formula  space group  system  theory  result
scheelite-type LiBiF₄  -  -  r2SCAN  bulk modulus 79 GPa
rhombohedral La₂CuFeO₆  R-3, No. 148  -  r2SCAN+U  net moment 0.30 μB/atom
Ta2NbSe4  C2/m  -  r2SCAN  quadrupole coupling size (Nb) 12.4 MHz; highest NQR line (Nb) 1.97 MHz
BaBiSb  P21/m  -  r2SCAN+rVV10  sunlight absorbed by an opaque piece 53 %; daylight through a 10 nm film 25 %; width of hyperbolic range 0.00 eV; mean interband ε2 from 800 to 2500 nm 17
tetragonal gallium phosphide  P4₂/mnm, No. 136  T/K = 300  r2SCAN  median free path (heat carriers) 540 nm; median speed (heat carriers) 3.1 km/s; median lifetime (heat carriers) 150 ps
orthorhombic Ir₂NiCuAl₄  Cmmm, No. 65  -  PBEsol  phonon-limited resistivity at 300 K 9.8 μΩ cm
orthorhombic Cs₂GeClBr₃  Immm, No. 71  -1% biaxial strain parallel to (001)  SCAN  mean electron mass 0.18 m_e
NpOCl4  I4/m  -  r2SCAN+rVV10  electrons per atom (filled shells, Cl 3p) 5.1; band centre from the valence band top (filled shells, Cl 3p) -1.22 eV
Pd5Pt6Ag  Immm  -  r2SCAN  electrons per atom (filled shells, Pd 4d) 9.2; band centre from the Fermi level (filled shells, Pd 4d) -2.71 eV; electrons per atom (filled shells, Pt 5d) 9.0; band centre from the Fermi level (filled shells, Pt 5d) -3.02 eV; electrons per atom (filled shells, Ag 4d) 9.8; band centre from the Fermi level (filled shells, Ag 4d) -4.34 eV
Fm-3m BaO(100)/I4/mmm K₂HgO₂(001) heterojunction  -  -  r2SCAN+rVV10 with HSE06 band edges  valence offset (film less substrate) 1.32 eV; conduction offset (film less substrate) 1.26 eV
tetragonal LiTa₂Ru₃  P4/mmm, No. 123  -  r2SCAN  states at Fermi level with spin-orbit coupling 0.27 per eV per atom; cohesive energy with spin-orbit coupling 6.18 eV/atom
tetragonal KTlCdF₄  I4mm, No. 107  -  r2SCAN  mean electron mass 0.76 m_e